Simulation summary

With HSE, we obtain for NpI2Br (space group C2/m) a theoretical direct band gap of 2.63 eV.